| Crystal | Space group | Case | Method | Remark | Defect formation enthalpy ΔH_f [eV] |
|---|---|---|---|---|---|
| KIBr2 | R-3m | neutral I-on-Br antisite, 28-atom cell, from the pure elements | r2SCAN+D3(BJ) | - | 0.27 |
| Cu9Zn2Ge | P4/mmm | neutral Cu vacancy (site 2 of 4), 48-atom cell, from the pure elements | r²SCAN | doubtful: the cell may not be fully relaxed | 0.91 |
| TiNbCN | P-6m2 | neutral Nb vacancy (next to 4 C and 1 N), 36-atom cell, from the pure elements | vdW-DF-C09 | doubtful: it includes the strain energy of another functional's geometry | 4.69 |
| tetragonal ScPd₅Si | P4/mmm, #123 | neutral native Sc interstitial, 28-atom host supercell, chemical potentials taken from the elemental phases | MACE-MPA-0 (machine-learned potential) | - | -0.61 |
| monoclinic SrCa₆Ir | C2/c, #15 | neutral Sr vacancy, under strontium-rich conditions | r²SCAN | - | 0.87 |
| tetragonal selenium dioxide | P4₂/mbc, #135 | neutral O vacancy, 8g (0.36, 0.86, 0.25), oxygen-rich growth | r2SCAN+rVV10 | - | 2.01 |
| ZrSn4S2Se8 | P3m1 | neutral Sn vacancy (site 3 of 4), 45-atom cell, from the pure elements | rVV10 | - | 3.85 |
| tetragonal ScTiPd₆ | P4/mmm, #123 | neutral Pd vacancy (next to 8 Pd and 4 Ti), 32-atom host supercell, chemical potentials taken from the elemental phases | r2SCAN+rVV10 | - | 2.09 |
| tetragonal Sc₃Ru₂Ir | P4/mmm, #123 | neutral Ir on the Sc site (next to 8 Ru), 24-atom host supercell, chemical potentials taken from the elemental phases | GGA-PBEsol | doubtful | 1.03 |
| tetragonal MgSnBi₂ | I4̄2d, #122 | neutral Mg vacancy, under magnesium-rich conditions | r2SCAN+rVV10 | - | 1.38 |
| cubic Y₄Se₃S | Pm3̄m, #221 | neutral S vacancy, 32-atom host supercell, chemical potentials taken from the elemental phases | GGA-PBEsol | - | 4.09 |
| monoclinic HfTa₂Nb₂C₅ | C2/m, #12 | neutral native C interstitial, 30-atom host supercell, chemical potentials taken from the elemental phases | PET-OMat-S (machine-learned potential) | - | 4.90 |
| orthorhombic Tl₂Au₄S₃ | Pmmn, #59 | neutral S on the Au site (site 1 of 2), 36-atom host supercell, chemical potentials taken from the elemental phases | MACE-MPA-0+D3(BJ) (machine-learned potential) | - | 0.61 |
| hexagonal Ba₂PdCuP₂ | P6̄m2, #187 | neutral Pd vacancy, 24-atom host supercell, chemical potentials taken from the elemental phases | GGA-PBEsol | - | 1.36 |
| AuCu5Ga2 | I4/mmm | neutral Au-on-Ga antisite, 32-atom cell, from the pure elements | PET-MAD-S 1.6 (machine-learned potential) | - | 0.26 |
| orthorhombic ScNiP | Pnma, #62 | neutral P vacancy, under phosphorus-rich conditions | r²SCAN | - | 4.33 |
| InGa2P3 | C2 | neutral In-on-Ga antisite (site 2 of 2), 36-atom cell, from the pure elements | HSE06 | doubtful: it includes the strain energy of another functional's geometry | 0.48 |